NiTi4(PO4)6 (space group R-3, #148)
functional: r²SCAN+U
electron density of states mass: 15 m_e
effective density of conduction states at 300 K: 1.5e+21 per cm³
distance to the next conduction band of its spin: 0.00 eV
distance to the conduction bottom of the other spin: 0.00 eV
hole mass: 2.2 m_e
hole density of states mass: 2.5 m_e